We ran r2SCAN on rhombohedral PoSc in R-3m, No. 166 and found that its magnetic moment is 0.00 μB/atom. When orthorhombic NiP2V3 in Pmc2_1, No. 26 is calculated with r2SCAN, the magnetic moment is 0.00 μB/atom. We ran r2SCAN+SOC on Ge2NiF6 in P-3 and found that its magnetic moment is 0.22 μB/atom. When orthorhombic Ag4Cl7Cs in Immm, No. 71 is calculated with r2SCAN+rVV10, the magnetic moment is 0.07 μB/atom. We ran r2SCAN on monoclinic As4CrV3Zr4 in Pm, No. 6 and found that its magnetic moment is 0.08 μB/atom. When tetragonal CoF6Sn in I4/m, No. 87 (alternating spin-up and spin-down (001) planes) is calculated with r2SCAN, the magnetic moment is 0.00 μB/atom. We ran r2SCAN on the tetragonal Cu2Ge2U(100) surface in I4/mmm, No. 139 (6.0 Å thick layer) and found that its magnetic moment is 0.68 μB/atom. When Ruddlesden-Popper Al2La2O7Sr in I4/mmm, No. 139 is calculated with r2SCAN, the magnetic moment is 0.00 μB/atom. When Sr4SiSe2 in Pmmn is calculated with r2SCAN, the magnetic moment is 0.00 μB/atom. When Sr2AlZrS5 in Cmc21 is calculated with r2SCAN, the magnetic moment is 0.04 μB/atom. When orthorhombic As3InSr3 in Cmce, No. 64 is calculated with r2SCAN, the magnetic moment is 0.00 μB/atom. When trigonal InK3Np2O9 in P-3m1, No. 164 is calculated with r2SCAN+U, the magnetic moment is 0.00 μB/atom. We ran r2SCAN on orthorhombic B4CrLa in Pbam, No. 55 and found that its magnetic moment is 0.00 μB/atom. When Zr3NiIn2 in P-3m1 is calculated with r2SCAN, the magnetic moment is 0.11 μB/atom. When perovskite CoF3K is calculated with PBE (remark: in its own antiferromagnetic order), the magnetic moment is 0.00 μB/atom. When tetragonal BaCu4FeLa4O13 in P4/m, No. 83 is calculated with r2SCAN+U, the magnetic moment is 0.00 μB/atom. When monoclinic Ag3F7Zn in Cm, No. 8 is calculated with r2SCAN, the magnetic moment is 0.00 μB/atom. When orthorhombic Fe4Ga11Mn9 in Cmmm, No. 65 is calculated with r2SCAN, the magnetic moment is 0.15 μB/atom. When tetragonal Cu2PS4 in I-42m, No. 121 is calculated with r2SCAN, the magnetic moment is 0.12 μB/atom. We ran r2SCAN+D4 on BiZrO4 in P-1 and found that its magnetic moment is 0.00 μB/atom. When monoclinic Ag3Au6Ti in P2_1/m, No. 11 is calculated with r2SCAN, the magnetic moment is 0.00 μB/atom. When orthorhombic BF7S in Pnma, No. 62 is calculated with optB86b-vdW, the magnetic moment is 0.00 μB/atom. We ran r2SCAN on cubic CoHfMgRh in F-43m, No. 216 and found that its magnetic moment is 0.00 μB/atom. When Ba3CrTa2O9 in C2/m is calculated with r2SCAN+U, the magnetic moment is 0.00 μB/atom.